Computed values

According to DFT (PBE), hexagonal Ce2O3 has a unit cell volume of 77.40 Å³ and a number of atoms in the cell of 5.

According to PET-OMat-S (machine-learned potential), In4N3P (No. 156) has a unit cell volume of 146.8 Å³ and a number of atoms in the cell of 8.

At the DFT (PBEsol) level, Ag3SO4F (No. 215) shows a unit cell volume of 122.4 Å³ and a number of atoms in the cell of 9.

At the SevenNet-l3i5 (machine-learned potential) level, Lu2NO (No. 74) shows a unit cell volume of 414.3 Å³, a number of formula units Z of 8 and a volume per atom of 12.95 Å³.

At the hybrid DFT (HSE06) level, TiWTa2 (No. 225) shows a unit cell volume of 272.7 Å³ and a number of atoms in the cell of 16.

According to GFN1-xTB (tight binding), GeSi6 (R3m) has a unit cell volume (hexagonal axes) of 935.8 Å³ and a number of formula units Z of 6.

At the DFT (PBEsol) level, Ba4SrO5 (No. 12) shows a unit cell volume of 398.3 Å³ and a number of formula units Z of 2.

According to PET-OMat-S (machine-learned potential), Y4Ru3Ni (I4/mmm) has a unit cell volume of 313.9 Å³, a number of atoms in the cell of 16 and a volume per atom of 19.62 Å³.

At the DFT (r2SCAN) level, IrBaGe2Sb (No. 107) shows a unit cell volume (Z = 2) of 231.5 Å³ and a volume per atom of 23.15 Å³.

At the revTPSS level, η-Fe3W3C shows a unit cell volume of 1314 Å³ and a number of formula units Z of 16.

According to r2SCAN+U+rVV10, TaVO5 (C2/c) has a unit cell volume of 384.4 Å³, a number of formula units Z of 4 and a volume per atom of 13.73 Å³.

At the r2SCAN+D4 level, AsTeSe4 (No. 12) shows a unit cell volume (12 atoms) of 302.4 Å³ and a volume per atom of 25.20 Å³.

At the r2SCAN+rVV10 level, Al2CuKCl8 (No. 148) shows a unit cell volume (hexagonal axes) of 862.2 Å³ and a number of formula units Z of 3.

According to SevenNet-0 (machine-learned potential), WMnC2 (No. 194) has a unit cell volume (Z = 2) of 78.65 Å³.

At the DFT (PBEsol) level, InCuAgPd3 (No. 156) shows a unit cell volume of 91.17 Å³ and a number of formula units Z of 1.

According to hybrid DFT (HSE06), Ga2AlK3O6 (No. 12) has a unit cell volume (24 atoms) of 282.6 Å³ and a volume per atom of 11.77 Å³.

At the DFT (PBE) level, NbTiSi4 (No. 22) shows a unit cell volume (24 atoms) of 346.7 Å³.

According to DFT (PBEsol), SnHfSr3O7 (No. 107) has a unit cell volume (24 atoms) of 344.2 Å³.

At the DFT (PBEsol) level, MnGe4 (No. 69) shows a unit cell volume of 334.3 Å³ and a number of formula units Z of 4.

According to r2SCAN+D3(BJ), Zr2HfS5Te (No. 1) has a unit cell volume of 220.4 Å³ and a number of formula units Z of 1.

At the PET-OMat-S (machine-learned potential) level, NbMo (R-3m) shows a unit cell volume (hexagonal axes) of 104.9 Å³ and a number of formula units Z of 3.

At the DFT (r2SCAN) level, ordered Cd0.4Mg0.6Te (No. 119) shows a unit cell volume (20 atoms) of 686.3 Å³ and a volume per atom of 34.31 Å³.

According to PET-MAD-S 1.6 (machine-learned potential), CaPbZr2S6 (Pmm2) has a unit cell volume (Z = 1) of 259.9 Å³ and a volume per atom of 25.99 Å³.

According to DFT (r2SCAN), TiVGa5 (Pmc21) has a unit cell volume of 220.2 Å³, a number of formula units Z of 2 and a volume per atom of 15.73 Å³.

According to SOGGA, Ga2Pt2YSr (No. 164) has a unit cell volume (6 atoms) of 127.1 Å³ and a volume per atom of 21.18 Å³.

At the DFT (r2SCAN) level, Ga5Au2Ca (No. 71) shows a unit cell volume of 305.6 Å³ and a number of formula units Z of 2.

At the DFT (r2SCAN) level, cubic antiperovskite Ca3GeO (No. 221) shows a unit cell volume (Z = 1) of 104.9 Å³ and a volume per atom of 20.97 Å³.

At the DFT (r2SCAN) level, Sn3Al3Cu4 (No. 156) shows a unit cell volume of 177.7 Å³ and a number of atoms in the cell of 10.

According to DFT (r2SCAN), AuMoZr2 (No. 123) has a unit cell volume (Z = 1) of 76.76 Å³ and a volume per atom of 19.19 Å³.

At the DFT (r2SCAN) level, NiCu4O5 (No. 12) shows a unit cell volume (Z = 2) of 208.0 Å³.

At the SevenNet-0 (machine-learned potential) level, MoW2 (No. 139) shows a unit cell volume (Z = 2) of 96.73 Å³.

According to r2SCANh, monoclinic TaInO4 has a unit cell volume (12 atoms) of 144.0 Å³.